Calculated properties

Within r2SCAN, La2O6W in C2/c is found to have an O 2p electron count per atom (filled states) of 4.8 and an occupied O 2p band center relative to the valence band maximum of -2.32 eV. Cs3KMn2Br9 in P-3m1 was studied in r2SCAN+U+rVV10, where its Cs 5p electron count per atom (filled states) equals 6.0, its occupied Cs 5p band center relative to the Fermi level equals -7.15 eV, its K 3p electron count per atom (filled states) equals 6.0, its occupied K 3p band center relative to the Fermi level equals -12.35 eV, its Mn 3d electron count per atom (filled states) equals 5.2 and its occupied Mn 3d band center relative to the Fermi level equals -3.86 eV. Within r2SCAN, PtSn2Zr6 in P-62m is found to have a Zr 4d electron count per atom (filled states) of 3.1, an occupied Zr 4d band center relative to the Fermi level of -1.54 eV, a Pt 5d electron count per atom (filled states) of 8.7, an occupied Pt 5d band center relative to the Fermi level of -4.36 eV, a Sn 5s electron count per atom (filled states) of 1.3 and an occupied Sn 5s band center relative to the Fermi level of -7.80 eV. AgMg2O6W in P21/c was studied in r2SCAN, where its Ag 4d electron count per atom (filled states) equals 9.4, its occupied Ag 4d band center relative to the valence band maximum equals -3.20 eV, its W 5d electron count per atom (filled states) equals 3.0, its occupied W 5d band center relative to the valence band maximum equals -4.96 eV, its O 2p electron count per atom (filled states) equals 5.1 and its occupied O 2p band center relative to the valence band maximum equals -3.01 eV. Rb2S7Sb4 in P21/c was studied in r2SCAN+rVV10, where its Rb 4p electron count per atom (filled states) equals 6.0, its occupied Rb 4p band center relative to the valence band maximum equals -10.31 eV, its Sb 5s electron count per atom (filled states) equals 1.8, its occupied Sb 5s band center relative to the valence band maximum equals -8.29 eV, its Sb 5p electron count per atom (filled states) equals 2.5 and its S 3p electron count per atom (filled states) equals 4.7. BaMnS2 in P4/nmm was studied in r2SCAN+rVV10, where its Ba 5p electron count per atom (filled states) equals 6.0, its occupied Ba 5p band center relative to the valence band maximum equals -13.58 eV, its Mn 3d electron count per atom (filled states) equals 5.4, its occupied Mn 3d band center relative to the valence band maximum equals -3.08 eV, its S 3p electron count per atom (filled states) equals 5.2 and its occupied S 3p band center relative to the valence band maximum equals -3.28 eV. As3Sn in Pmm2 was studied in r2SCAN, where its Sn 5s electron count per atom (filled states) equals 1.5, its occupied Sn 5s band center relative to the Fermi level equals -7.01 eV, its Sn 5p electron count per atom (filled states) equals 2.2, its As 4s electron count per atom (filled states) equals 1.7, its occupied As 4s band center relative to the Fermi level equals -10.97 eV and its As 4p electron count per atom (filled states) equals 3.3. Ag2CdCl9K3 in P-3m1 was studied in r2SCAN+rVV10, where its Cl 3p electron count per atom (filled states) equals 5.6 and its occupied Cl 3p band center relative to the Fermi level equals -2.42 eV. ordered BaIn0.5Ga3.5 in P-4m2 was studied in r2SCAN, where its Ga 4s electron count per atom (filled states) equals 1.1, its occupied Ga 4s band center relative to the Fermi level equals -6.37 eV, its Ga 4p electron count per atom (filled states) equals 2.3 and its occupied Ga 4p band center relative to the Fermi level equals -3.18 eV. Rb2SrThO4 in P2/m was studied in r2SCAN, where its O 2p electron count per atom (filled states) equals 5.0 and its occupied O 2p band center relative to the valence band maximum equals -1.30 eV. C7H6FNO in P21/c was studied in r2SCAN+rVV10, where its N 2p electron count per atom (filled states) equals 4.2, its occupied N 2p band center relative to the valence band maximum equals -4.84 eV, its F 2p electron count per atom (filled states) equals 5.3 and its occupied F 2p band center relative to the valence band maximum equals -5.41 eV. Within r2SCAN+rVV10, Ba2MgSe3 in Pnma is found to have a Ba 5p electron count per atom (filled states) of 6.0, an occupied Ba 5p band center relative to the valence band maximum of -12.15 eV, a Se 4p electron count per atom (filled states) of 5.4 and an occupied Se 4p band center relative to the valence band maximum of -1.30 eV. Cu2SSeSr in Cmcm was studied in r2SCAN, where its Cu 3d electron count per atom (filled states) equals 9.8, its occupied Cu 3d band center relative to the Fermi level equals -2.35 eV, its Se 4p electron count per atom (filled states) equals 5.0, its occupied Se 4p band center relative to the Fermi level equals -3.95 eV, its S 3p electron count per atom (filled states) equals 5.3 and its occupied S 3p band center relative to the Fermi level equals -3.24 eV. Within r2SCAN, Au4Ga3La2Sb in P-4m2 is found to have a Ga 4s electron count per atom (filled states) of 1.3, an occupied Ga 4s band center relative to the Fermi level of -6.43 eV, a Ga 4p electron count per atom (filled states) of 2.3, an occupied Ga 4p band center relative to the Fermi level of -3.09 eV, a Sb 5s electron count per atom (filled states) of 1.6 and an occupied Sb 5s band center relative to the Fermi level of -9.80 eV. Within r2SCAN+rVV10, InTi3Se6 in P-3m1 is found to have an In 5s electron count per atom (filled states) of 1.6, an occupied In 5s band center relative to the Fermi level of -4.13 eV, an In 5p electron count per atom (filled states) of 1.2, a Ti 3d electron count per atom (filled states) of 2.7, an occupied Ti 3d band center relative to the Fermi level of -3.08 eV and a Se 4p electron count per atom (filled states) of 4.5. Ba3Nb2O9Y in P-3m1 was studied in r2SCAN, where its O 2p electron count per atom (filled states) equals 5.0 and its occupied O 2p band center relative to the Fermi level equals -5.22 eV. Within r2SCAN, Ba2Mg6AgGa in R-3m is found to have a Ga 4p electron count per atom (filled states) of 4.0 and an occupied Ga 4p band center relative to the Fermi level of -1.94 eV. Within r2SCAN+U+rVV10, alpha-CrF4 in P42/mnm is found to have a Cr 3d electron count per atom (filled states) of 3.7, an occupied Cr 3d band center relative to the valence band maximum of -3.39 eV, a F 2p electron count per atom (filled states) of 5.5 and an occupied F 2p band center relative to the valence band maximum of -3.37 eV. Al6AuLa in P4/mmm was studied in r2SCAN, where its Al 3p electron count per atom (filled states) equals 2.2 and its occupied Al 3p band center relative to the Fermi level equals -3.77 eV. Within r2SCAN, Si11Sr8 in Imm2 is found to have a Si 3p electron count per atom (filled states) of 3.4 and an occupied Si 3p band center relative to the Fermi level of -2.94 eV. NpSn2Te6Tl3 in C2/m was studied in r2SCAN+rVV10, where its Sn 5s electron count per atom (filled states) equals 1.8, its occupied Sn 5s band center relative to the Fermi level equals -5.79 eV, its Sn 5p electron count per atom (filled states) equals 2.0, its Te 5s electron count per atom (filled states) equals 1.7, its occupied Te 5s band center relative to the Fermi level equals -10.75 eV and its Te 5p electron count per atom (filled states) equals 4.3. Within r2SCAN, Mn2Pt5Cu in I4/mmm is found to have a Mn 3d electron count per atom (filled states) of 5.5, an occupied Mn 3d band center relative to the Fermi level of -2.90 eV, a Pt 5d electron count per atom (filled states) of 9.0, an occupied Pt 5d band center relative to the Fermi level of -3.39 eV, a Cu 3d electron count per atom (filled states) of 9.8 and an occupied Cu 3d band center relative to the Fermi level of -2.31 eV. CoCrF6Tl in Cm was studied in r2SCAN+U, where its Tl 6s electron count per atom (filled states) equals 1.9, its occupied Tl 6s band center relative to the valence band maximum equals -3.28 eV, its Tl 6p electron count per atom (filled states) equals 0.3, its occupied Tl 6p band center relative to the valence band maximum equals -3.96 eV, its Co 3d electron count per atom (filled states) equals 7.1 and its occupied Co 3d band center relative to the valence band maximum equals -2.17 eV. LaPt2ScZn in I-4m2 was studied in r2SCAN, where its La 5d electron count per atom (filled states) equals 2.2, its occupied La 5d band center relative to the Fermi level equals -2.76 eV, its La 4f electron count per atom (filled states) equals 0.2, its occupied La 4f band center relative to the Fermi level equals -2.39 eV, its Sc 3d electron count per atom (filled states) equals 1.9 and its occupied Sc 3d band center relative to the Fermi level equals -2.60 eV.